Computed values

DFT (r2SCAN) predicts that AgPtF₆ (C2/c) has an elastic stiffness constant C44 of 8.8 GPa, an elastic stiffness constant C55 of 24.6 GPa, an elastic stiffness constant C66 of 12.8 GPa, an elastic stiffness constant C15 of -6.4 GPa, an elastic stiffness constant C25 of 5.3 GPa and an elastic stiffness constant C35 of 8.8 GPa.
DFT (r2SCAN) gives Zr₄MoZn₃ (P4/mmm) an elastic stiffness constant C11 of 178 GPa, an elastic stiffness constant C12 of 99.0 GPa, an elastic stiffness constant C13 of 93.4 GPa, an elastic stiffness constant C33 of 148 GPa, an elastic stiffness constant C44 of 47.8 GPa and an elastic stiffness constant C66 of 66.7 GPa.
r2SCAN+rVV10 predicts that MnFeSe₂ (P4̄m2) has an elastic stiffness constant C11 of 59.4 GPa, an elastic stiffness constant C12 of 19.4 GPa, an elastic stiffness constant C13 of 14.2 GPa, an elastic stiffness constant C33 of 25.4 GPa, an elastic stiffness constant C44 of 13.2 GPa and an elastic stiffness constant C66 of 33.3 GPa.
DFT (r2SCAN) gives Tb2Ni3Si5 (Ibam) an elastic stiffness constant C11 of 246 GPa, an elastic stiffness constant C12 of 110 GPa, an elastic stiffness constant C13 of 94.4 GPa, an elastic stiffness constant C22 of 239 GPa, an elastic stiffness constant C23 of 89.5 GPa and an elastic stiffness constant C33 of 232 GPa.
DFT (r2SCAN) gives Sc3ZrRh (C2/m) an elastic stiffness constant C44 of 45.3 GPa, an elastic stiffness constant C55 of 42.1 GPa, an elastic stiffness constant C66 of 35.9 GPa, an elastic stiffness constant C15 of -4.6 GPa, an elastic stiffness constant C25 of -7.4 GPa and an elastic stiffness constant C35 of 9.3 GPa.
r2SCAN+rVV10 predicts that Cs₂HgI₄ (P2₁/m) has an elastic stiffness constant C44 of 4.7 GPa, an elastic stiffness constant C55 of 6.0 GPa, an elastic stiffness constant C66 of 1.5 GPa, an elastic stiffness constant C15 of -4.7 GPa, an elastic stiffness constant C25 of 0.9 GPa and an elastic stiffness constant C35 of 3.1 GPa.
r2SCAN+rVV10 predicts that La4GeSbTe2 (P2/m) has an elastic stiffness constant C11 of 102 GPa, an elastic stiffness constant C12 of 31.0 GPa, an elastic stiffness constant C13 of 44.2 GPa, an elastic stiffness constant C22 of 103 GPa, an elastic stiffness constant C23 of 44.3 GPa and an elastic stiffness constant C33 of 85.0 GPa.
DFT (r2SCAN) gives MgNiP (Pnma) an elastic stiffness constant C11 of 220 GPa, an elastic stiffness constant C12 of 61.1 GPa, an elastic stiffness constant C13 of 75.2 GPa, an elastic stiffness constant C22 of 235 GPa, an elastic stiffness constant C23 of 106 GPa and an elastic stiffness constant C33 of 219 GPa.